DFT results

A single vacancy in diamond cubic silicon (Fd-3m, no. 227) was studied in HSE06, where its net spin moment (charge +2) equals 0 μB and its net spin moment (charge +1) equals 1 μB. Within r2SCAN, Rh3Pd2B2 (C2/m, no. 12) is found to have a mean Bader basin volume (Rh) of 14.2 Å³, a mean Bader basin volume (Pd) of 14.7 Å³ and a mean Bader basin volume (B) of 6.4 Å³.